First-principles data

1. orthorhombic SrCaMn₂O₅ in Pmmm, No. 47: WC (remark: another spin order may be lower) magnetic moment 6.81 μB per formula unit
2. trigonal Na₅Fe₄O₉ in P3̄m1, No. 164: r²SCAN+U (remark: the magnetic order is undecided) magnetic moment per formula unit 0.86 μB
3. hexagonal EuPt₂B in P6₂22, No. 180: PBE+U (remark: another spin order may be lower) total magnetic moment per formula unit 7.02 μB
4. trigonal Mn₅Ge in P3̄m1, No. 164: WC magnetic moment per formula unit 15.33 μB
5. BaTb2NiO5 in Immm: r²SCAN+U (remark: 4f moments left out) magnetic moment per formula unit 0.00 μB
6. triclinic CsInZr₂O₆ in P1̄, No. 2: r²SCAN+rVV10 magnetic moment 0.00 μB per formula unit
7. Ni3Mn4ThO12 in Im-3: r²SCAN+U net magnetic moment 8.0 μB per formula unit
8. tetragonal iron aluminate in I4₁/amd, No. 141: r²SCAN+rVV10 magnetic moment 0.00 μB per formula unit